Calculated properties

We ran HSE on interstitial H in SrSnSi3O9 (P-6c2) and found that its (+/-) defect level above the top of the valence band is 4.35 eV and its (+/-) defect level below the bottom of the conduction band is 1.38 eV.
We ran r2SCAN with HSE06 band edges on Al on Li's site in LiAlSi2O6 (C2/c) and found that its (2+/+) defect level above the top of the valence band is 5.36 eV, its (2+/+) defect level below the bottom of the conduction band is 2.18 eV, its (+/0) defect level above the top of the valence band is 5.63 eV, its (+/0) defect level below the bottom of the conduction band is 1.91 eV, its (0/2-) defect level above the top of the valence band is 6.39 eV and its (0/2-) defect level below the bottom of the conduction band is 1.15 eV.
When Zr substituting for Hf neighboring a vacancy on the O sublattice in m-HfO2 is calculated with r²SCAN, the (2+/+) defect level above the top of the valence band is 2.78 eV, the (+/0) defect level above the top of the valence band is 3.30 eV, the (0/-) defect level above the top of the valence band is 4.31 eV and the (-/2-) defect level above the top of the valence band is 4.73 eV.
We ran r2SCAN+rVV10 with HSE06 band edges on Ba substituting for Au in Na2AuSb (Cmcm, #63) (remark: further charges may be stable) and found that its (+/0) defect level above the top of the valence band is 0.66 eV and its (+/0) defect level below the bottom of the conduction band is 0.01 eV.
When C vacancy in C10H14Cl2N4O7P2 (C2/c) (site 8f at 0.12 0.17 0.4) is calculated with r2SCAN+rVV10 with HSE06 band edges (remark: further charges may be stable), the (2+/0) defect level above the top of the valence band is 0.97 eV, the (2+/0) defect level below the bottom of the conduction band is 2.64 eV, the (0/-) defect level above the top of the valence band is 2.50 eV and the (0/-) defect level below the bottom of the conduction band is 1.11 eV.
We ran HSE on Al substituting for Zn in AgZnInSe3 (Cm, #8) and found that its (+/0) defect level above the top of the valence band is 0.94 eV and its (+/0) defect level below the bottom of the conduction band is 0.01 eV.
We ran PBE0 on Al on Si's site in HfSiO4 (I41/amd) and found that its (+/0) defect level above the top of the valence band is 0.58 eV and its (0/-) defect level above the top of the valence band is 1.03 eV.
We ran r2SCAN+rVV10 with HSE06 band edges on a vacancy on the Ag sublattice in stannite Ag2CdGeSe4 and found that its (0/-) defect level above the top of the valence band is 0.05 eV and its (0/-) defect level below the bottom of the conduction band is 0.82 eV.
We ran HSE on Cd vacancy in CdPtGeO5 (C2/c) (remark: further charges may be stable) and found that its (-/2-) defect level above the top of the valence band is 1.08 eV and its (-/2-) defect level below the bottom of the conduction band is 1.29 eV.
We ran r2SCAN with HSE06 band edges on Sr on Ag's site in Ag2Ga2TeS3 (C2) and found that its (+/0) defect level above the top of the valence band is 1.89 eV and its (+/0) defect level below the bottom of the conduction band is 0.02 eV.
We ran HSE on Nb on Zr's site in La4Zr3O12 (P1) (site 1a at 0.72 0.41 0.88) and found that its (+/0) defect level above the top of the valence band is 3.90 eV, its (+/0) defect level below the bottom of the conduction band is 1.58 eV, its (0/-) defect level above the top of the valence band is 4.59 eV, its (0/-) defect level below the bottom of the conduction band is 0.88 eV, its (-/2-) defect level above the top of the valence band is 4.91 eV and its (-/2-) defect level below the bottom of the conduction band is 0.57 eV.
When S vacancy in CdAl4Sb4S (R3m) is calculated with HSE, the (2+/0) defect level above the top of the valence band is 0.18 eV and the (2+/0) defect level below the bottom of the conduction band is 1.16 eV.
When C substituting for O in La2O2(SO4) (C2/c, #15) (Wyck. 8f, x/a = 0.09, y/b = 0.37, z/c = 0.79) is calculated with DD-RSH-CAM (remark: further charges may be stable), the (4+/2+) defect level above the top of the valence band is 3.19 eV, the (4+/2+) defect level below the bottom of the conduction band is 5.36 eV, the (2+/-) defect level above the top of the valence band is 4.31 eV, the (2+/-) defect level below the bottom of the conduction band is 4.24 eV, the (-/2-) defect level above the top of the valence band is 4.77 eV and the (-/2-) defect level below the bottom of the conduction band is 3.78 eV.
We ran r²SCAN on N substituting for O in glassy Ga0.4O0.6 (site-averaged) (remark: the same calculation in HSE06 failed its lab check; a learned potential made the glass) and found that its (+/0) defect level above the top of the valence band is 0.80 eV, its (0/-) defect level above the top of the valence band is 1.13 eV and its (+/-) defect level above the top of the valence band is 0.97 eV.
We ran r2SCAN with HSE06 band edges on a Tm self-interstitial in RbTmO2 (R-3m, #166) (remark: further charges may be stable; 4f levels left out) and found that its (3+/+) defect level above the top of the valence band is 3.60 eV and its (3+/+) defect level below the bottom of the conduction band is 1.55 eV.
When F substituting for Se in CuGaSeS (I212121, #24) is calculated with r2SCAN with HSE06 band edges, the (+/-) defect level above the top of the valence band is 1.07 eV and the (+/-) defect level below the bottom of the conduction band is 0.67 eV.